Computed values

Formula	Space group	Theory	Result
Y2BiFeO7	Imma	r2SCAN+U	mean Bader charge (Y) 2.28 e; mean Bader charge (Bi) 2.60 e; mean Bader charge (Fe) 1.95 e; mean Bader charge (O) -1.30 e
monoclinic AuCs<sub>4</sub>Sb	C2/c	r²SCAN	mean Bader charge (Cs) 0.67 e; mean Bader charge (Au) -0.81 e; mean Bader charge (Sb) -1.87 e
triclinic C<sub>13</sub>H<sub>16</sub>N<sub>4</sub>O<sub>3</sub>	P-1	r2SCAN+rVV10	mean Bader charge (C) 0.45 e; mean Bader charge (H) 0.13 e; mean Bader charge (O) -1.20 e; mean Bader charge (N) -1.07 e
orthorhombic PtNi	Pmmm	r²SCAN	mean Bader charge (Ni) 0.34 e; mean Bader charge (Pt) -0.34 e
orthorhombic NiFeTa<sub>2</sub>	Amm2	r²SCAN	mean Bader charge (Ta) 1.12 e; mean Bader charge (Fe) -1.07 e; mean Bader charge (Ni) -1.16 e
orthorhombic Ag<sub>2</sub>FeLa<sub>5</sub>	Pbam	r²SCAN	mean Bader charge (La) 0.94 e; mean Bader charge (Fe) -1.68 e; mean Bader charge (Ag) -1.52 e
TiNb2Se6	C2/m	r2SCAN+rVV10	mean Bader charge (Ti) 1.67 e; mean Bader charge (Nb) 1.61 e; mean Bader charge (Se) -0.82 e
hexagonal CoHf<sub>3</sub>Y<sub>3</sub>Te<sub>2</sub>	P-62m	r²SCAN	mean Bader charge (Y) 1.44 e; mean Bader charge (Hf) 0.48 e; mean Bader charge (Co) -2.36 e; mean Bader charge (Te) -1.69 e
monoclinic C<sub>7</sub>H<sub>12</sub>CuN<sub>5</sub>S<sub>3</sub>	P2<sub>1</sub>/m	r2SCAN+rVV10	mean Bader charge (Cu) 0.57 e; mean Bader charge (C) 0.53 e; mean Bader charge (N) -1.32 e; mean Bader charge (H) 0.20 e; mean Bader charge (S) -0.01 e
orthorhombic CoY<sub>4</sub>Te	Pnma	r²SCAN	mean Bader charge (Y) 1.10 e; mean Bader charge (Co) -2.63 e; mean Bader charge (Te) -1.77 e
monoclinic Ga<sub>2</sub>Au<sub>8</sub>Cu<sub>3</sub>	P2/m	r²SCAN	mean Bader charge (Cu) 0.35 e; mean Bader charge (Au) -0.33 e; mean Bader charge (Ga) 0.79 e
monoclinic SnPb<sub>3</sub>Sr<sub>2</sub>Se<sub>6</sub>	C2/m	r2SCAN+rVV10	mean Bader charge (Sr) 1.49 e; mean Bader charge (Pb) 0.96 e; mean Bader charge (Sn) 0.94 e; mean Bader charge (Se) -1.13 e
tetragonal AlGaCu<sub>4</sub>TiSc	P4/mmm	r²SCAN	mean Bader charge (Sc) 1.49 e; mean Bader charge (Ti) 1.36 e; mean Bader charge (Cu) -0.97 e; mean Bader charge (Ga) -0.26 e; mean Bader charge (Al) 1.29 e
rhombohedral PbSrLi<sub>2</sub>I<sub>6</sub>	R3	r2SCAN+rVV10	mean Bader charge (Li) 0.91 e; mean Bader charge (Sr) 1.55 e; mean Bader charge (Pb) 1.04 e; mean Bader charge (I) -0.74 e
tetragonal Sc<sub>4</sub>Si<sub>2</sub>N	I4/mmm	r²SCAN	mean Bader charge (Sc) 1.58 e; mean Bader charge (Si) -2.18 e; mean Bader charge (N) -1.95 e
orthorhombic Ir<sub>2</sub>PuCa<sub>2</sub>	Immm	r²SCAN	mean Bader charge (Ca) 1.33 e; mean Bader charge (Pu) 0.75 e; mean Bader charge (Ir) -1.71 e
hexagonal AlW<sub>2</sub>TiC<sub>2</sub>	P6<sub>3</sub>/mmc	r²SCAN	mean Bader charge (Ti) 1.75 e; mean Bader charge (W) 0.38 e; mean Bader charge (Al) 0.86 e; mean Bader charge (C) -1.69 e
tetragonal Pt<sub>15</sub>PdMg<sub>4</sub>	P4/mmm	r²SCAN	mean Bader charge (Mg) 1.66 e; mean Bader charge (Pd) 0.18 e; mean Bader charge (Pt) -0.46 e
orthorhombic Zn<sub>2</sub>Cu<sub>8</sub>Mg	Immm	r²SCAN	mean Bader charge (Mg) 1.55 e; mean Bader charge (Cu) -0.25 e; mean Bader charge (Zn) 0.21 e
tetragonal GaRuCr	I4mm	r²SCAN	mean Bader charge (Cr) 0.71 e; mean Bader charge (Ru) -0.81 e; mean Bader charge (Ga) 0.09 e
Ba2Pd4AuSn3	P-4m2	r²SCAN	mean Bader charge (Ba) 1.31 e; mean Bader charge (Pd) -0.69 e; mean Bader charge (Au) -0.55 e; mean Bader charge (Sn) 0.23 e
monoclinic AmNa<sub>3</sub>I<sub>6</sub>	C2	r2SCAN+rVV10	mean Bader charge (Na) 0.86 e; mean Bader charge (Am) 1.72 e; mean Bader charge (I) -0.72 e
orthorhombic AgMg<sub>5</sub>Ca<sub>6</sub>	Cmmm	r²SCAN	mean Bader charge (Ca) 1.22 e; mean Bader charge (Mg) -1.10 e; mean Bader charge (Ag) -1.81 e
tetragonal Pr<sub>5</sub>Si<sub>3</sub>	I4/mcm	r²SCAN	mean Bader charge (Pr) 1.08 e; mean Bader charge (Si) -1.80 e
triclinic VLaN<sub>3</sub>	P1	r²SCAN	mean Bader charge (La) 1.97 e; mean Bader charge (V) 1.93 e; mean Bader charge (N) -1.30 e
orthorhombic PbRb<sub>4</sub>O<sub>3</sub>	Pbca	r²SCAN	mean Bader charge (Rb) 0.79 e; mean Bader charge (Pb) 0.89 e; mean Bader charge (O) -1.36 e
orthorhombic Ni<sub>3</sub>Ta<sub>2</sub>Se<sub>8</sub>	Pbam	r²SCAN	mean Bader charge (Ni) 0.34 e; mean Bader charge (Ta) 1.78 e; mean Bader charge (Se) -0.57 e
tetragonal In<sub>2</sub>Cu<sub>2</sub>PdFeZr<sub>2</sub>	P-4m2	r²SCAN	mean Bader charge (Zr) 1.45 e; mean Bader charge (Fe) -0.56 e; mean Bader charge (Pd) -1.14 e; mean Bader charge (Cu) -0.55 e; mean Bader charge (In) -0.05 e
monoclinic Au<sub>6</sub>PdHf	C2/m	r²SCAN	mean Bader charge (Hf) 1.98 e; mean Bader charge (Pd) 0.04 e; mean Bader charge (Au) -0.34 e
orthorhombic Zn<sub>10</sub>Mn<sub>3</sub>	Fmm2	r²SCAN	mean Bader charge (Mn) 0.29 e; mean Bader charge (Zn) -0.09 e